DFT-r2SCAN predicts that AgTi₂Zn in P4/mmm has an energy above hull (E_hull) of 60 meV atom⁻¹, a cohesive energy of 3.53 eV per atom, a DOS(EF) of 0.58 per eV per atom, a bare electronic specific heat coefficient γ of 5.48 mJ/(mol K²) and a density ρ of 6.88 g/cc.
r²SCAN+rVV10 predicts that Sr8P5Te in I-4 has an energy above hull (E_hull) of 16 meV atom⁻¹, a cohesive energy of 3.93 eV per atom, a DOS(EF) of 0.58 per eV per atom, a bare electronic specific heat coefficient γ of 19.3 mJ/(mol K²), a density ρ of 4.02 g/cc and a ΔEf with SOC of -1.373 eV per atom.
r²SCAN+rVV10 predicts that AsBa₂Se₄ in P2₁/m has an energy above hull (E_hull) of 71 meV atom⁻¹, a cohesive energy of 4.03 eV per atom, a DOS(EF) of 0.36 per eV per atom, a bare electronic specific heat coefficient γ of 5.88 mJ/(mol K²) and a density ρ of 5.24 g/cc.
DFT-r2SCAN gives Ni4Pt5Zn in P4/mmm an energy above hull (E_hull) of 13 meV atom⁻¹, a cohesive energy of 5.07 eV per atom, a DOS(EF) of 0.81 per eV per atom, a bare electronic specific heat coefficient γ of 19.1 mJ/(mol K²), a density ρ of 15.88 g/cc and a ΔEf with SOC of -0.205 eV per atom.
DFT-r2SCAN gives DyPt₂Si₂ in P4/nmm (remark: 4f levels left out) an energy above hull (E_hull) of 0.0 meV atom⁻¹, a DOS(EF) of 0.44 per eV per atom, a bare electronic specific heat coefficient γ of 5.20 mJ/(mol K²), a density ρ of 11.84 g/cc and a ΔEf with SOC of -1.144 eV per atom.
DFT-r2SCAN gives Ir₅NiZr₆ in Immm an energy above hull (E_hull) of 99 meV atom⁻¹, a cohesive energy of 6.99 eV per atom, a DOS(EF) of 0.63 per eV per atom, a bare electronic specific heat coefficient γ of 17.8 mJ/(mol K²), a density ρ of 12.32 g/cc and a ΔEf with SOC of -0.785 eV per atom.
DFT-r2SCAN gives Ir3Zn8 in C2/m an energy above hull (E_hull) of 50 meV atom⁻¹, a cohesive energy of 3.25 eV per atom, a DOS(EF) of 0.24 per eV per atom, a bare electronic specific heat coefficient γ of 6.1 mJ/(mol K²), a density ρ of 12.2 g/cc and a ΔEf with SOC of -0.224 eV per atom.
DFT-r2SCAN gives CSi₂Ti₂Y₂ in I4/mmm an energy above hull (E_hull) of 5 meV atom⁻¹, a cohesive energy of 5.81 eV per atom, a DOS(EF) of 0.46 per eV per atom, a bare electronic specific heat coefficient γ of 7.56 mJ/(mol K²) and a density ρ of 4.41 g/cc.